With r2SCAN meta-GGA, we obtain for Ag2InRhSc4 (R-3m, no. 166) a nearest-neighbour bond length d(Sc–Rh) of 2.68 Å, a nearest-neighbour bond length d(Sc–Ag) of 2.84 Å and a nearest-neighbour bond length d(Sc–In) of 3.04 Å.
With r2SCAN meta-GGA, we obtain for CoLa2NZn (P4/mmm, no. 123) a nearest-neighbour bond length d(Co–N) of 1.84 Å, a nearest-neighbour bond length d(La–N) of 2.64 Å and a nearest-neighbour bond length d(La–Zn) of 3.21 Å.